r²SCAN+rVV10 with HSE06 band edges run on TlRe3Se4Cl2 (P-1), interstitial H, in the growth that favours it most finished: charge-state +1 formation energy (EF at the VB maximum) = 0.79 eV, charge-state 0 formation energy (EF at the VB maximum) = 2.74 eV, charge-state -1 formation energy (EF at the VB maximum) = 3.45 eV
r²SCAN+rVV10 with HSE06 band edges run on tetradymite-type Sb₂Te₂Se (R-3m), v_Te, in the growth regime where the defect forms most readily (remark: further charges may be stable) finished: charge-state +2 formation energy (EF at the VB maximum) = 0.99 eV, charge-state 0 formation energy (EF at the VB maximum) = 1.34 eV
r²SCAN+rVV10 with HSE06 band edges run on MgCdTe₂ (P3m1), Mg_Cd, in the growth regime where the defect forms most readily finished: charge-state +2 formation energy (EF at the VB maximum) = 0.88 eV, charge-state 0 formation energy (EF at the VB maximum) = -0.01 eV
r²SCAN with HSE06 band edges run on CuHg₂InS₄ (Pmn2₁), Co_Cu, in the growth regime where the defect forms most readily (remark: further charges may be stable) finished: charge-state +1 formation energy (EF at the VB maximum) = -0.37 eV
r²SCAN with HSE06 band edges run on SrGa2Ge2O8 (P21/c), Si on Ga's site, site 4e at 0.07 0.69 0.05, in the growth that favours it most finished: charge-state +1 formation energy (EF at the VB maximum) = -3.40 eV, charge-state -1 formation energy (EF at the VB maximum) = 6.27 eV
r²SCAN with HSE06 band edges run on diamond (C), Se_C, in the growth regime where the defect forms most readily finished: charge-state +2 formation energy (EF at the VB maximum) = 8.00 eV, charge-state +1 formation energy (EF at the VB maximum) = 10.85 eV, charge-state 0 formation energy (EF at the VB maximum) = 14.77 eV, charge-state -1 formation energy (EF at the VB maximum) = 19.76 eV
r²SCAN with HSE06 band edges run on Cd₂SnGeP₄ (I-4), In_Cd, Wyckoff site 2a, (x, y, z) = (0, 0, 0), atomic chemical potentials minimizing the defect formation energy (remark: further charges may be stable) finished: charge-state +1 formation energy (EF at the VB maximum) = -0.71 eV, charge-state 0 formation energy (EF at the VB maximum) = 0.68 eV
r²SCAN with HSE06 band edges run on AgCd₂AlS₄ (I-42m), In_Cd, in the growth regime where the defect forms most readily (remark: further charges may be stable) finished: charge-state +1 formation energy (EF at the VB maximum) = -1.24 eV, charge-state -1 formation energy (EF at the VB maximum) = 3.88 eV
r²SCAN with HSE06 band edges run on NaP (P2₁2₁2₁), Hᵢ, in the growth regime where the defect forms most readily finished: charge-state +1 formation energy (EF at the VB maximum) = 0.58 eV, charge-state -1 formation energy (EF at the VB maximum) = 2.61 eV
r²SCAN with HSE06 band edges run on Mg3SeS2 (Immm), Li on Mg's site, site 2a at 0 0 0, in the growth that favours it most (remark: further charges may be stable) finished: charge-state +1 formation energy (EF at the VB maximum) = 1.58 eV, charge-state 0 formation energy (EF at the VB maximum) = 0.92 eV, charge-state -1 formation energy (EF at the VB maximum) = 1.34 eV
r²SCAN with HSE06 band edges run on SrCaSi (Pnma), Sr vacancy, in the growth that favours it most (remark: further charges may be stable) finished: charge-state +2 formation energy (EF at the VB maximum) = 2.57 eV, charge-state +1 formation energy (EF at the VB maximum) = 2.82 eV, charge-state -2 formation energy (EF at the VB maximum) = 2.85 eV
r²SCAN with HSE06 band edges run on Bi₂Si₂O₇ (C2/m), F_O, Wyckoff position 8j (0.25, 0.15, 0.25), chemical potential limit giving the lowest defect formation energy (remark: further charges may be stable) finished: charge-state +1 formation energy (EF at the VB maximum) = -1.81 eV, charge-state 0 formation energy (EF at the VB maximum) = 0.74 eV, charge-state -1 formation energy (EF at the VB maximum) = 4.42 eV
r²SCAN with HSE06 band edges run on wittichenite (BiCu₃S₃), Mg_Cu, Wyckoff site 4a, (x, y, z) = (0.06, 0.17, 0.6), atomic chemical potentials minimizing the defect formation energy finished: charge-state +1 formation energy (EF at the VB maximum) = 0.02 eV, charge-state -1 formation energy (EF at the VB maximum) = 3.00 eV
r²SCAN with HSE06 band edges run on Sr₅Mo₂N₇ (P-1), v_Sr, 2i, frac. coords. 0.1 0.21 0.42, growth conditions minimizing the defect's E_form (remark: further charges may be stable) finished: charge-state -1 formation energy (EF at the VB maximum) = 2.45 eV, charge-state -2 formation energy (EF at the VB maximum) = 3.45 eV
r²SCAN with HSE06 band edges run on Nd₁₀S₁₉ (P4₂/n), v_Nd, 8g site at (0.06, 0.15, 0.9), under growth conditions most favorable to the defect finished: charge-state -3 formation energy (EF at the VB maximum) = 3.87 eV
r²SCAN with HSE06 band edges run on MgAl2TiO6 (R3), Sc on Mg's site, in the growth that favours it most (remark: further charges may be stable) finished: charge-state +1 formation energy (EF at the VB maximum) = -3.52 eV
r²SCAN with HSE06 band edges run on sinoite (Si₂ON₂), Mg_Si, in the growth regime where the defect forms most readily finished: charge-state +4 formation energy (EF at the VB maximum) = 5.14 eV, charge-state +2 formation energy (EF at the VB maximum) = 5.70 eV, charge-state 0 formation energy (EF at the VB maximum) = 6.41 eV, charge-state -1 formation energy (EF at the VB maximum) = 7.24 eV, charge-state -2 formation energy (EF at the VB maximum) = 9.76 eV
r²SCAN with HSE06 band edges run on M'-YTaO₄, Mg_Y, in the growth regime where the defect forms most readily finished: charge-state +3 formation energy (EF at the VB maximum) = 0.38 eV, charge-state +2 formation energy (EF at the VB maximum) = 0.84 eV, charge-state 0 formation energy (EF at the VB maximum) = 2.38 eV, charge-state -1 formation energy (EF at the VB maximum) = 3.33 eV
r²SCAN with HSE06 band edges run on Mg2ZnSe2S (Cmc21), Se vacancy, in the growth that favours it most finished: charge-state +2 formation energy (EF at the VB maximum) = -1.32 eV, charge-state +1 formation energy (EF at the VB maximum) = 0.86 eV, charge-state 0 formation energy (EF at the VB maximum) = 2.66 eV, charge-state -1 formation energy (EF at the VB maximum) = 6.12 eV, charge-state -2 formation energy (EF at the VB maximum) = 9.96 eV
r²SCAN with HSE06 band edges run on MgZrN₂ (R-3m), Zr_Mg, in the growth regime where the defect forms most readily finished: charge-state +2 formation energy (EF at the VB maximum) = -3.72 eV, charge-state +1 formation energy (EF at the VB maximum) = -1.69 eV, charge-state 0 formation energy (EF at the VB maximum) = 0.35 eV
r²SCAN with HSE06 band edges run on KBOF₂ (P2₁/c), Hᵢ, in the growth regime where the defect forms most readily finished: charge-state +1 formation energy (EF at the VB maximum) = -2.08 eV, charge-state 0 formation energy (EF at the VB maximum) = 3.16 eV, charge-state -1 formation energy (EF at the VB maximum) = 7.29 eV
r²SCAN+rVV10 with HSE06 band edges run on Sr₄Se₃S (P4/mmm), v_Sr, 1b lattice site, (x, y, z) = (0, 0, 0.5), growth limit where this defect forms most easily finished: charge-state +2 formation energy (EF at the VB maximum) = 2.21 eV, charge-state -1 formation energy (EF at the VB maximum) = 3.32 eV, charge-state -2 formation energy (EF at the VB maximum) = 4.28 eV
r²SCAN+rVV10 with HSE06 band edges run on 2H-MoS2 (P63/mmc), interstitial Cl, in the growth that favours it most finished: charge-state +1 formation energy (EF at the VB maximum) = 3.41 eV, charge-state -1 formation energy (EF at the VB maximum) = 4.48 eV
r²SCAN with HSE06 band edges run on BaZrO₃ (R-3c), Oᵢ, in the growth regime where the defect forms most readily (remark: further charges may be stable) finished: charge-state 0 formation energy (EF at the VB maximum) = 2.08 eV, charge-state -1 formation energy (EF at the VB maximum) = 4.73 eV, charge-state -2 formation energy (EF at the VB maximum) = 7.13 eV